First-principles data

- tetragonal Ni₁₄WTi (space group #123): r2SCAN conventional cell volume 176.2 Å³, number of atoms in the cell 16, volume per atom 11.01 Å³
- D019 YAl3 (space group P63/mmc): r2SCAN+rVV10 conventional cell volume 155.9 Å³, number of formula units Z 2, volume per atom 19.49 Å³
- Ba2CoAl (space group R3m): BEEF-vdW conventional cell volume (hexagonal axes) 432.2 Å³, number of formula units Z 3, volume per atom 36.02 Å³
- BaNiSi2 (space group R3m): mBEEF conventional cell volume (hexagonal axes) 247.5 Å³, number of formula units Z 3
- cubic TlHgScSm (space group #216): r2SCAN conventional cell volume (16 atoms) 399.4 Å³
- BaYPd2Al4 (space group Amm2): rVV10 conventional cell volume 354.2 Å³, number of atoms in the cell 16
- tetragonal Zn₃Cd₂S₄Se (space group #119): MACE-MPA-0 (machine-learned potential) conventional cell volume 464.5 Å³, number of formula units Z 2, volume per atom 23.22 Å³
- cubic EuB₆ (space group #221): BEEF-vdW conventional cell volume (Z = 1) 72.31 Å³
- trigonal Pt₂LaMgP₂ (space group #164): vdW-DF-C09 conventional cell volume 110.8 Å³, number of atoms in the cell 6
- monoclinic NiMnZr₈ (space group #12): PBEsol conventional cell volume 391.5 Å³, number of atoms in the cell 20, volume per atom 19.58 Å³
- TiNb4Te2S6 (space group P-1): r2SCAN conventional cell volume 258.7 Å³, number of atoms in the cell 13
- rhombohedral Nb₄Ti (space group #166): HSE06 conventional cell volume (hexagonal axes, 15 atoms) 265.4 Å³, volume per atom 17.69 Å³
- CaY2AlO (space group P4/mmm): PBEsol conventional cell volume 103.4 Å³, number of formula units Z 1
- orthorhombic ThSe₂ (space group #62): r2SCAN+rVV10 conventional cell volume 305.4 Å³, number of formula units Z 4, volume per atom 25.45 Å³
- rock salt ZrN (space group #225): LAK conventional cell volume 99.09 Å³, number of formula units Z 4
- diamond cubic Si (space group Fd-3m): GFN1-xTB (tight binding) conventional cell volume (8 atoms) 175.9 Å³